compound & symmetry & system & lab value & theory & remark & result \\
\hline
Ga3Al2PSb4 & R3m & uniaxial strain ε = -3.6% along [11-20] & - & r²SCAN & - & lattice constant c 52.55 Å; theoretical density 4.829 g/cm³; average nearest-neighbour interatomic distance 2.548 Å; shortest center-to-vertex distance in the Al coordination polyhedron 2.610 Å; maximum first-shell bond length around aluminum 2.671 Å; mean strain normal to the load axis 0.842 % \\
Li8IrO6 & R-3 & P substituting for O, 8.33% P & - & GGA-PBEsol & - & lattice constant c 15.49 Å; ⟨dNN⟩ (dopant site, 7-fold coordination) 2.433 Å; volumetric strain based on volume per atom 7.975 % \\
NpNi2Si2 & I4/mmm & under biaxial strain of +2.25% in the (110) plane & unstrained NpNi2Si2 (ThCr2Si2 type, I4/mmm): a = 3.935, c = 9.466 Å & GGA-PBEsol & doubtful & lattice constant c 9.834 Å; theoretical density 9.264 g/cm³; shortest center-to-vertex distance in the Si coordination polyhedron 2.301 Å \\
Ba2LaRuO6 & R-3 & uniaxial strain ε = +1.6% along [1-100] & - & HSE06 & - & lattice constant c 14.63 Å; theoretical density 6.514 g/cm³; average nearest-neighbour interatomic distance 2.159 Å; shortest center-to-vertex distance in the O coordination polyhedron 1.950 Å; maximum first-shell bond length around oxygen 1.956 Å; mean strain normal to the load axis -0.614 % \\
GeSi7 & P3m1 & -1% biaxial strain in the (10-10) plane & - & r²SCAN & - & lattice constant c 12.60 Å; theoretical density 2.783 g/cm³; average nearest-neighbour interatomic distance 2.347 Å; shortest center-to-vertex distance in the Ge coordination polyhedron 2.361 Å; maximum first-shell bond length around germanium 2.392 Å; strain along the (10-10) plane normal 0.444 % \\
Rb3TeO3F3 & R3 & - & - & r²SCAN & doubtful: two programs disagree under PBEsol & lattice constant c 15.58 Å \\
HP-Bi2O3 & - & under biaxial strain of -0.8% in the (10-10) plane & unstrained Bi2O3 (α (bismite), P21/c): density 9.371 g/cm³ (298 K, X-ray density) & r²SCAN & - & lattice constant c 6.038 Å; theoretical density 9.765 g/cm³; average nearest-neighbour interatomic distance 2.123 Å; shortest center-to-vertex distance in the Bi coordination polyhedron 2.117 Å; maximum first-shell bond length around bismuth 2.413 Å; strain along the (10-10) plane normal 0.357 % \\
RbNiO6I & P312 & pressure: 6 GPa & - & HSE06 & - & lattice constant c 6.082 Å; theoretical density 4.874 g/cm³; average nearest-neighbour interatomic distance 1.942 Å; shortest center-to-vertex distance in the Rb coordination polyhedron 2.712 Å; maximum first-shell bond length around rubidium 2.712 Å; dilatation ΔV/V -8.591 % \\
AgGaCl4 & I-4 & - & - & HSE06 & - & lattice constant c 10.44 Å; theoretical density 2.746 g/cm³; average nearest-neighbour interatomic distance 2.262 Å \\
In2Ga3As4Sb & I-4m2 & uniaxial strain ε = +1% along [100] & - & r²SCAN & - & lattice constant c 29.65 Å; theoretical density 5.433 g/cm³; average nearest-neighbour interatomic distance 2.550 Å; shortest center-to-vertex distance in the Ga coordination polyhedron 2.492 Å; maximum first-shell bond length around gallium 2.509 Å; mean strain normal to the load axis -0.241 % \\
layered LiNbO2 & - & under biaxial strain of +2% in the (10-10) plane & unstrained LiNbO2 (hexagonal, P63/mmc): a = 2.906, c = 10.447 Å (X-ray powder diffraction) & r²SCAN & - & lattice constant c 10.64 Å; theoretical density 5.563 g/cm³; average nearest-neighbour interatomic distance 2.118 Å; shortest center-to-vertex distance in the Li coordination polyhedron 2.115 Å; maximum first-shell bond length around lithium 2.170 Å; strain along the (10-10) plane normal -0.694 % \\